K$_7$Fe$_5$S$_{10}$ (space group C2/c, No. 15) / r2SCAN+rVV10 / vibrational entropy (50 K) 90 J/(mol K) / vibrational entropy (100 K) 264 J/(mol K) / vibrational entropy (200 K) 546 J/(mol K) / vibrational entropy (298 K) 741 J/(mol K) / vibrational entropy (600 K) 1109 J/(mol K) / vibrational entropy (1000 K) 1384 J/(mol K)
CoIn$_8$ (space group P-62m, No. 189) / r2SCAN meta-GGA / cohesive energy 2.62 eV/atom / states at Fermi level 0.39 per eV per atom / unenhanced Sommerfeld coefficient 8.19 mJ/(mol K²) / density 7.69 g/cm³
orthorhombic indium monosulfide (InS) / GGA-PBEsol / lowest optical phonon at the zone centre (negative if imaginary) 41.52 cm⁻¹ / mean linear thermal expansion coefficient at 300 K 3.309 10⁻⁶/K / mean Grüneisen parameter at 300 K 0.148 / heat capacity at constant pressure at 300 K 46.56 J/(mol K) / entropy at 298.15 K 71.12 J/(mol K); vs measured: heat capacity 48.1 J/(mol K) (298 K), standard entropy 67 J/(mol K) (298.15 K)
Ce(SO4)2·4H2O (space group Fddd) / r2SCAN+rVV10 / vibrational entropy (50 K) 32 J/(mol K) / vibrational entropy (100 K) 99 J/(mol K) / vibrational entropy (200 K) 223 J/(mol K) / vibrational entropy (298 K) 334 J/(mol K) / vibrational entropy (600 K) 593 J/(mol K) / vibrational entropy (1000 K) 826 J/(mol K)
platinum cobaltate delafossite (CoPtO2) / r2SCAN+U / isochoric heat capacity (50 K) 9.6 J/(mol K) / isochoric heat capacity (100 K) 25.6 J/(mol K) / isochoric heat capacity (200 K) 50.8 J/(mol K) / isochoric heat capacity (298 K) 68.8 J/(mol K) / isochoric heat capacity (600 K) 89.6 J/(mol K) / isochoric heat capacity (1000 K) 96.0 J/(mol K)
amorphous Si64Ca23Zr13 oxynitride with 44% N / r2SCAN+rVV10 (remark: a learned potential made the glass) / vibrational entropy at 300 K 1.76 k_B per atom / zero-point energy 93.4 meV/atom
amorphous Ge5Te66Se29 / r2SCAN+rVV10 (remark: a learned potential made the glass) / vibrational entropy at 300 K 5.91 k_B per atom / zero-point energy 19.0 meV/atom
ZrTi$_5$ (space group P-62m, No. 189) / r2SCAN meta-GGA / energy above hull 43 meV/atom / cohesive energy 4.81 eV/atom / states at Fermi level 0.93 per eV per atom / unenhanced Sommerfeld coefficient 13.20 mJ/(mol K²) / density 4.99 g/cm³
CsCoRu$_2$O$_8$ (space group R-3, No. 148) / r2SCAN+U / energy above hull 86 meV/atom / states at Fermi level 0.67 per eV per atom / unenhanced Sommerfeld coefficient 19.0 mJ/(mol K²) / density 4.26 g/cm³
Ti$_3$NbRu$_4$ (space group Pmmm, No. 47) / r2SCAN meta-GGA / energy above hull 14 meV/atom / cohesive energy 6.40 eV/atom / states at Fermi level 0.32 per eV per atom / unenhanced Sommerfeld coefficient 6.08 mJ/(mol K²) / density 9.01 g/cm³
BaPtIrO$_6$ (space group P312, No. 149) / r2SCAN meta-GGA / isochoric heat capacity (50 K) 37.8 J/(mol K) / isochoric heat capacity (100 K) 76.5 J/(mol K) / isochoric heat capacity (200 K) 135.0 J/(mol K) / isochoric heat capacity (298 K) 170.1 J/(mol K) / isochoric heat capacity (600 K) 207.9 J/(mol K) / isochoric heat capacity (1000 K) 217.8 J/(mol K)
Be$_2$CON$_2$ (space group P6$_3$cm, No. 185) / PET-MAD, harmonic, at constant volume, on a structure that the potential relaxed and DFT didn't / harmonic heat capacity at 298 K by a learned potential 66.0 J/(mol K)
WRu$_2$ (space group I4$_1$/amd, No. 141) / PBEsol+DMFT / electronic heat capacity coefficient γ 5.829 mJ/(mol K²)
HoFe2B2(100) (space group I4/mmm, no. 139), 3.6 Å film / PBEsol+DMFT / electronic heat capacity coefficient γ 79.35 mJ/(mol K²)
AgAuSe$_2$ (space group C2/m, No. 12) / r2SCAN meta-GGA / energy above hull 0.0 meV/atom / cohesive energy 2.97 eV/atom / states at Fermi level 0.14 per eV per atom / unenhanced Sommerfeld coefficient 1.28 mJ/(mol K²) / density 8.28 g/cm³ / formation energy with spin-orbit coupling -0.139 eV/atom
Ca$_2$V$_2$N$_3$ (space group C2/m, No. 12), on the lattice of Ca2Fe2N3 / PBEsol+DMFT / electronic heat capacity coefficient γ 6.230 mJ/(mol K²)
BaCa$_9$Ir$_{20}$ (space group P-3m1, No. 164) / r2SCAN, harmonic, at constant volume / harmonic heat capacity at 298 K by r2SCAN 714 J/(mol K)
FeIrO$_4$ (space group P2/c, No. 13) / r2SCAN+U / energy above hull 56 meV/atom / states at Fermi level 0.38 per eV per atom / unenhanced Sommerfeld coefficient 5.40 mJ/(mol K²) / density 8.27 g/cm³ / formation energy with spin-orbit coupling -1.216 eV/atom
Ni3N (space group P6322), -3% uniaxial strain along [11-20] / PBEsol+DMFT / electronic heat capacity coefficient γ 8.132 mJ/(mol K²)
LiY2Ir (space group Fm-3m) / r2SCAN meta-GGA / energy above hull 0.0 meV/atom / cohesive energy 4.83 eV/atom / states at Fermi level 0.51 per eV per atom / unenhanced Sommerfeld coefficient 4.80 mJ/(mol K²) / density 7.46 g/cm³ / formation energy with spin-orbit coupling -0.587 eV/atom
SnNb$_3$Se$_6$ (space group P6$_3$/mcm, No. 193) / r2SCAN meta-GGA / energy above hull 0.0 meV/atom / cohesive energy 4.71 eV/atom / states at Fermi level 0.34 per eV per atom / unenhanced Sommerfeld coefficient 8.1 mJ/(mol K²) / density 6.01 g/cm³ / formation energy with spin-orbit coupling -0.932 eV/atom
Ir$_5$Ga$_4$Al (space group P4/mmm, No. 123) / r2SCAN meta-GGA / energy above hull 12 meV/atom / cohesive energy 5.61 eV/atom / states at Fermi level 0.36 per eV per atom / unenhanced Sommerfeld coefficient 8.4 mJ/(mol K²) / density 15.27 g/cm³ / formation energy with spin-orbit coupling -0.520 eV/atom
Hf$_2$IrRhCo$_2$Ga$_2$ (space group P-4m2, No. 115) / PBEsol+DMFT / electronic heat capacity coefficient γ 38.272 mJ/(mol K²)
BaNi2Zn9 (space group I41/amd) / r2SCAN+DMFT at 600 K with a fixed double counting / magnetic ions' share of the states at the poorer edge of the gap by DMFT, taken as 0 if there is no gap or a wide band sets it 0.00 % / electronic heat capacity coefficient by DMFT 17 mJ/(mol K²)
neodymium oxyfluoride (NdOF) (space group Pnma, No. 62) / r2SCAN meta-GGA / vibrational entropy (50 K) 6.0 J/(mol K) / vibrational entropy (100 K) 21.3 J/(mol K) / vibrational entropy (200 K) 51.6 J/(mol K) / vibrational entropy (298 K) 75.3 J/(mol K) / vibrational entropy (600 K) 123.0 J/(mol K) / vibrational entropy (1000 K) 160.2 J/(mol K)
Ho6Mn23 (space group Fm-3m) / r2SCAN meta-GGA / energy above hull 0.0 meV/atom / states at Fermi level 0.43 per eV per atom / unenhanced Sommerfeld coefficient 29.3 mJ/(mol K²) / density 7.35 g/cm³ / net moment without 4f moments 34.86 μB per formula unit
Ba$_4$AgBi (space group C2/c, No. 15) / r2SCAN meta-GGA / energy above hull 81 meV/atom / cohesive energy 2.73 eV/atom / states at Fermi level 0.70 per eV per atom / unenhanced Sommerfeld coefficient 9.90 mJ/(mol K²) / density 5.03 g/cm³ / formation energy with spin-orbit coupling -0.511 eV/atom
T′-lanthanum cuprate (La2CuO4), -1% biaxial strain in the (001) plane / PBEsol+DMFT / electronic heat capacity coefficient γ 2.821 mJ/(mol K²)
GaN (space group P42/mnm) / r2SCAN meta-GGA / isochoric heat capacity (50 K) 4.0 J/(mol K) / isochoric heat capacity (100 K) 13.2 J/(mol K) / isochoric heat capacity (200 K) 26.6 J/(mol K) / isochoric heat capacity (298 K) 35.2 J/(mol K) / isochoric heat capacity (600 K) 45.2 J/(mol K) / isochoric heat capacity (1000 K) 48.0 J/(mol K); vs measured: GaN (P63mc): heat capacity 36 J/(mol K)
Ba$_2$ScMg$_3$Sn$_4$ (space group P-4m2, No. 115) / r2SCAN meta-GGA / energy above hull 35 meV/atom / cohesive energy 3.23 eV/atom / states at Fermi level 0.29 per eV per atom / unenhanced Sommerfeld coefficient 6.8 mJ/(mol K²) / density 4.83 g/cm³ / formation energy with spin-orbit coupling -0.605 eV/atom
NiRh$_5$Pt$_6$ (space group Immm, No. 71) / r2SCAN meta-GGA / energy above hull 15 meV/atom / cohesive energy 5.53 eV/atom / states at Fermi level 1.33 per eV per atom / unenhanced Sommerfeld coefficient 37.7 mJ/(mol K²) / density 16.8 g/cm³ / formation energy with spin-orbit coupling -0.041 eV/atom
HfRhIrCu (space group Pmmm, No. 47) / r2SCAN meta-GGA / energy above hull 25 meV/atom / cohesive energy 6.37 eV/atom / states at Fermi level 0.90 per eV per atom / unenhanced Sommerfeld coefficient 8.44 mJ/(mol K²) / density 15.15 g/cm³ / formation energy with spin-orbit coupling -0.665 eV/atom